r²SCAN predicts that CaAgAu2Ga2 (P-3m1) has an energy above the hull (EAH) of 18 meV atom⁻¹, an atomization energy per atom of 3.40 eV/atom, a DOS at EF of 0.30 per eV per atom, a bare Sommerfeld coefficient of 4.32 mJ/(mol K²), a theoretical density of 9.61 g/cc and a heat of formation with spin-orbit effects included of -0.499 eV/atom. r²SCAN predicts that MgIn2Ga9 (P4/mmm) has an energy above the hull (EAH) of 120 meV atom⁻¹, an atomization energy per atom of 2.59 eV/atom, a DOS at EF of 0.40 per eV per atom, a bare Sommerfeld coefficient of 11.4 mJ/(mol K²) and a theoretical density of 6.16 g/cc. r²SCAN predicts that NbS (Pnma) has an energy above the hull (EAH) of 45 meV atom⁻¹, an atomization energy per atom of 5.80 eV/atom, a DOS at EF of 0.67 per eV per atom, a bare Sommerfeld coefficient of 3.14 mJ/(mol K²) and a theoretical density of 6.47 g/cc. r²SCAN gives MgAg2Ga8 (C2/m) an energy above the hull (EAH) of 122 meV atom⁻¹, an atomization energy per atom of 2.67 eV/atom, a DOS at EF of 0.31 per eV per atom, a bare Sommerfeld coefficient of 8.1 mJ/(mol K²) and a theoretical density of 6.16 g/cc.